Computed values

Pd5Al [Pnma] by r²SCAN => energy above hull 0.0 meV/atom, cohesive energy 4.48 eV/atom, states at Fermi level 0.55 per eV per atom, unenhanced Sommerfeld coefficient 7.86 mJ/(mol K²), density 10.58 g/cm³
MnPd6Cu5 [Cmmm] by r²SCAN => energy above hull 0.0 meV/atom, cohesive energy 4.16 eV/atom, states at Fermi level 0.25 per eV per atom, unenhanced Sommerfeld coefficient 7.0 mJ/(mol K²), density 10.38 g/cm³
Sc4InSiN2 [P-6m2] by r²SCAN => energy above hull 108 meV/atom, cohesive energy 5.44 eV/atom, states at Fermi level 0.42 per eV per atom, unenhanced Sommerfeld coefficient 7.92 mJ/(mol K²), density 4.53 g/cm³
La2ScPd4Al3 [P-4m2] by r²SCAN => energy above hull 31 meV/atom, cohesive energy 4.77 eV/atom, states at Fermi level 0.65 per eV per atom, unenhanced Sommerfeld coefficient 15.4 mJ/(mol K²), density 6.73 g/cm³
CaNi4In [F-43m] by r²SCAN => energy above hull 22 meV/atom, cohesive energy 4.02 eV/atom, states at Fermi level 0.59 per eV per atom, unenhanced Sommerfeld coefficient 8.34 mJ/(mol K²), density 7.62 g/cm³
Zr3Ru2Cu [P4/mmm] by r²SCAN => energy above hull 26 meV/atom, cohesive energy 6.10 eV/atom, states at Fermi level 0.55 per eV per atom, unenhanced Sommerfeld coefficient 7.80 mJ/(mol K²), density 8.62 g/cm³
BaRhPtGe2 [I-4m2] by r²SCAN => energy above hull 47 meV/atom, cohesive energy 4.97 eV/atom, states at Fermi level 0.43 per eV per atom, unenhanced Sommerfeld coefficient 5.05 mJ/(mol K²), density 8.77 g/cm³, formation energy with spin-orbit coupling -0.780 eV/atom
La4P2SeBr [P2/m] by r²SCAN+rVV10 => energy above hull 0.0 meV/atom, cohesive energy 5.51 eV/atom, states at Fermi level 0.43 per eV per atom, unenhanced Sommerfeld coefficient 8.08 mJ/(mol K²), density 5.74 g/cm³
MnCrNbTe4 [Cm] by r²SCAN => energy above hull 92 meV/atom, cohesive energy 3.63 eV/atom, states at Fermi level 0.24 per eV per atom, unenhanced Sommerfeld coefficient 4.06 mJ/(mol K²), density 6.62 g/cm³, formation energy with spin-orbit coupling -0.443 eV/atom
Er5Ni3Al3Ge4 [Pmmn] by r²SCAN => energy above hull 10 meV/atom, states at Fermi level 0.21 per eV per atom, unenhanced Sommerfeld coefficient 7.2 mJ/(mol K²), density 8.53 g/cm³
Ba2SrAlSi2 [Ibam] by r²SCAN => energy above hull 101 meV/atom, cohesive energy 3.51 eV/atom, states at Fermi level 0.36 per eV per atom, unenhanced Sommerfeld coefficient 5.04 mJ/(mol K²), density 3.78 g/cm³
LaCuInGa2 [Imm2] by r²SCAN => energy above hull 12 meV/atom, cohesive energy 3.74 eV/atom, states at Fermi level 0.29 per eV per atom, unenhanced Sommerfeld coefficient 3.35 mJ/(mol K²), density 7.35 g/cm³
Mg2ZrZn6 [P6/mmm] by r²SCAN => energy above hull 83 meV/atom, cohesive energy 2.16 eV/atom, states at Fermi level 0.48 per eV per atom, unenhanced Sommerfeld coefficient 10.17 mJ/(mol K²), density 5.90 g/cm³
HfCo2Si2 [I4/mmm] by r²SCAN => energy above hull 0.0 meV/atom, cohesive energy 5.72 eV/atom, states at Fermi level 0.40 per eV per atom, unenhanced Sommerfeld coefficient 4.75 mJ/(mol K²), density 8.96 g/cm³, formation energy with spin-orbit coupling -0.687 eV/atom
La3Pd8Ga3 [C2/m] by r²SCAN => energy above hull 17 meV/atom, cohesive energy 4.65 eV/atom, states at Fermi level 0.40 per eV per atom, unenhanced Sommerfeld coefficient 13.2 mJ/(mol K²), density 9.11 g/cm³
HfZrNi2 [Amm2] by r²SCAN => energy above hull 1 meV/atom, cohesive energy 5.82 eV/atom, states at Fermi level 0.50 per eV per atom, unenhanced Sommerfeld coefficient 4.76 mJ/(mol K²), density 9.89 g/cm³, formation energy with spin-orbit coupling -0.482 eV/atom
MnB2 [Immm] by r²SCAN => energy above hull 148 meV/atom, cohesive energy 5.39 eV/atom, states at Fermi level 0.17 per eV per atom, unenhanced Sommerfeld coefficient 1.23 mJ/(mol K²), density 5.77 g/cm³ [measured: MnB2 (P6/mmm): Sommerfeld coefficient = 2.799 mJ/(mol K²), density = 5.3 g/cm³]
Sc5Cu4Ag [P4/mmm] by r²SCAN => energy above hull 2 meV/atom, cohesive energy 4.13 eV/atom, states at Fermi level 0.64 per eV per atom, unenhanced Sommerfeld coefficient 15.1 mJ/(mol K²), density 5.56 g/cm³
La11Ni4In9 [Cmmm] by r²SCAN => energy above hull 0.0 meV/atom, cohesive energy 4.06 eV/atom, states at Fermi level 0.61 per eV per atom, unenhanced Sommerfeld coefficient 34.6 mJ/(mol K²), density 7.10 g/cm³
Mn2Au6Al [P42/mnm] by r²SCAN => energy above hull 8 meV/atom, cohesive energy 3.70 eV/atom, states at Fermi level 0.25 per eV per atom, unenhanced Sommerfeld coefficient 5.22 mJ/(mol K²), density 14.6 g/cm³, formation energy with spin-orbit coupling -0.312 eV/atom
Co3Ni [Pmmn] by r²SCAN => energy above hull 6 meV/atom, cohesive energy 4.72 eV/atom, states at Fermi level 0.54 per eV per atom, unenhanced Sommerfeld coefficient 5.12 mJ/(mol K²), density 9.23 g/cm³
Y3ZrO [Pm-3m] by r²SCAN => energy above hull 127 meV/atom, cohesive energy 5.34 eV/atom, states at Fermi level 0.73 per eV per atom, unenhanced Sommerfeld coefficient 8.55 mJ/(mol K²), density 5.32 g/cm³
La4AlSn3 [Pmm2] by r²SCAN => energy above hull 39 meV/atom, cohesive energy 4.45 eV/atom, states at Fermi level 0.52 per eV per atom, unenhanced Sommerfeld coefficient 9.68 mJ/(mol K²), density 6.15 g/cm³, formation energy with spin-orbit coupling -0.820 eV/atom
Y2InTe4 [C2/m] by r²SCAN+rVV10 => energy above hull 95 meV/atom, cohesive energy 4.28 eV/atom, states at Fermi level 0.33 per eV per atom, unenhanced Sommerfeld coefficient 5.46 mJ/(mol K²), density 5.65 g/cm³, formation energy with spin-orbit coupling -1.226 eV/atom
Ti9W4Co [P6_3/mmc] by r²SCAN => energy above hull 70 meV/atom, cohesive energy 5.64 eV/atom, states at Fermi level 1.05 per eV per atom, unenhanced Sommerfeld coefficient 34.7 mJ/(mol K²), density 8.62 g/cm³, formation energy with spin-orbit coupling -0.014 eV/atom
VNi6Cu2 [P-62m] by r²SCAN => energy above hull 117 meV/atom, cohesive energy 4.47 eV/atom, states at Fermi level 0.65 per eV per atom, unenhanced Sommerfeld coefficient 13.77 mJ/(mol K²), density 8.93 g/cm³
Y6RhSn2 [P-62m] by r²SCAN => energy above hull 50 meV/atom, cohesive energy 4.77 eV/atom, states at Fermi level 0.73 per eV per atom, unenhanced Sommerfeld coefficient 15.48 mJ/(mol K²), density 5.81 g/cm³, formation energy with spin-orbit coupling -0.693 eV/atom
BaFeNiAs2 [I-4m2] by r²SCAN => energy above hull 0.0 meV/atom, cohesive energy 4.14 eV/atom, states at Fermi level 0.60 per eV per atom, unenhanced Sommerfeld coefficient 7.10 mJ/(mol K²), density 6.48 g/cm³
TiPdPtGa [F-43m] by r²SCAN => energy above hull 53 meV/atom, cohesive energy 5.11 eV/atom, states at Fermi level 0.73 per eV per atom, unenhanced Sommerfeld coefficient 6.84 mJ/(mol K²), density 11.55 g/cm³, formation energy with spin-orbit coupling -0.772 eV/atom
HfCuGa [P6_3/mmc] by r²SCAN => energy above hull 44 meV/atom, cohesive energy 4.79 eV/atom, states at Fermi level 0.62 per eV per atom, unenhanced Sommerfeld coefficient 4.38 mJ/(mol K²), density 10.8 g/cm³, formation energy with spin-orbit coupling -0.422 eV/atom
MoOs3 [P63/mmc] by r²SCAN => energy above hull 0.0 meV/atom, cohesive energy 7.55 eV/atom, states at Fermi level 0.77 per eV per atom, unenhanced Sommerfeld coefficient 7.24 mJ/(mol K²), density 19.26 g/cm³, formation energy with spin-orbit coupling -0.061 eV/atom
K6CdPb8 [C2/m] by r²SCAN => energy above hull 0.0 meV/atom, cohesive energy 2.23 eV/atom, states at Fermi level 0.05 per eV per atom, unenhanced Sommerfeld coefficient 1.6 mJ/(mol K²), density 5.84 g/cm³, formation energy with spin-orbit coupling -0.344 eV/atom